{"compound": "YPSe2S2", "space_group": "P-1", "method": "r²SCAN + SOC", "spin splitting of the valence band [meV]": 0.00, "spin-splitting parameter α of the valence band [eV Å]": 0.00, "conduction-band spin splitting [meV]": 0.00, "conduction band spin splitting parameter αc [eV Å]": 0.00}
{"compound": "Cs₂Sc₂TiSe₆", "space_group": "C2/m", "method": "r²SCAN + SOC", "spin splitting of the valence band [meV]": 0.00, "spin-splitting parameter α of the valence band [eV Å]": 0.00, "conduction-band spin splitting [meV]": 0.00, "conduction band spin splitting parameter αc [eV Å]": 0.00}
{"compound": "MgZnTe₂", "space_group": "P3m1", "method": "r²SCAN + SOC", "spin splitting of the valence band [meV]": 0.00, "conduction-band spin splitting [meV]": 0.00, "conduction band spin splitting parameter αc [eV Å]": 0.22}
{"compound": "TaSbO4", "space_group": "P-1", "method": "r²SCAN + SOC", "spin splitting of the valence band [meV]": 0.00, "spin-splitting parameter α of the valence band [eV Å]": 0.00, "conduction-band spin splitting [meV]": 0.00, "conduction band spin splitting parameter αc [eV Å]": 0.00}
{"compound": "Fr2NaInBr6", "space_group": "Fm-3m", "method": "r²SCAN + SOC", "spin splitting of the valence band [meV]": 0.00, "spin-splitting parameter α of the valence band [eV Å]": 0.00, "conduction-band spin splitting [meV]": 0.00, "conduction band spin splitting parameter αc [eV Å]": 0.00}
{"compound": "B₆P", "space_group": "R-3m", "method": "r²SCAN + SOC", "spin splitting of the valence band [meV]": 0.00, "spin-splitting parameter α of the valence band [eV Å]": 0.00, "conduction-band spin splitting [meV]": 0.00, "conduction band spin splitting parameter αc [eV Å]": 0.00}
{"compound": "AgBr₂Cl", "space_group": "Cm", "method": "r²SCAN + SOC", "spin splitting of the valence band [meV]": 0.00, "spin-splitting parameter α of the valence band [eV Å]": 0.11, "conduction-band spin splitting [meV]": 0.00, "conduction band spin splitting parameter αc [eV Å]": 0.08}
{"compound": "C₂₆H₄₆O₄", "space_group": "P-1", "method": "r²SCAN + SOC", "spin splitting of the valence band [meV]": 0.00, "spin-splitting parameter α of the valence band [eV Å]": 0.00, "conduction-band spin splitting [meV]": 0.00, "conduction band spin splitting parameter αc [eV Å]": 0.00}
{"compound": "La3BiSe6", "space_group": "Cmc21", "method": "r²SCAN + SOC", "spin splitting of the valence band [meV]": 0.00, "spin-splitting parameter α of the valence band [eV Å]": 0.13, "conduction-band spin splitting [meV]": 120, "conduction band spin splitting parameter αc [eV Å]": 0.72}
{"compound": "AgZnScCl₆", "space_group": "P-31c", "method": "r²SCAN + SOC", "spin splitting of the valence band [meV]": 0.00, "spin-splitting parameter α of the valence band [eV Å]": 0.00, "conduction-band spin splitting [meV]": 0.00, "conduction band spin splitting parameter αc [eV Å]": 0.00}
{"compound": "MgTi₄(PO₄)₆", "space_group": "R-3", "method": "r²SCAN + SOC", "spin splitting of the valence band [meV]": 0.00, "spin-splitting parameter α of the valence band [eV Å]": 0.00, "conduction-band spin splitting [meV]": 0.00, "conduction band spin splitting parameter αc [eV Å]": 0.00}
{"compound": "Ba₆Cu₃N₅", "space_group": "P4₂mc", "method": "r²SCAN + SOC", "spin splitting of the valence band [meV]": 0.00, "conduction-band spin splitting [meV]": 0.00}
{"compound": "β-As₂Te₃", "method": "r²SCAN + SOC", "spin splitting of the valence band [meV]": 0.00, "spin-splitting parameter α of the valence band [eV Å]": 0.00, "conduction-band spin splitting [meV]": 0.00, "conduction band spin splitting parameter αc [eV Å]": 0.00}
{"compound": "GaPOS3", "space_group": "P1", "method": "r²SCAN + SOC", "spin splitting of the valence band [meV]": 14, "conduction-band spin splitting [meV]": 10}
{"compound": "KSc₂InS₄", "space_group": "P-6m2", "method": "r²SCAN + SOC", "spin splitting of the valence band [meV]": 0.00, "conduction-band spin splitting [meV]": 0.00, "conduction band spin splitting parameter αc [eV Å]": 0.07}
{"compound": "Y₃BiO₃", "space_group": "C2/m", "method": "r²SCAN + SOC", "spin splitting of the valence band [meV]": 0.00, "spin-splitting parameter α of the valence band [eV Å]": 0.00, "conduction-band spin splitting [meV]": 0.00, "conduction band spin splitting parameter αc [eV Å]": 0.00}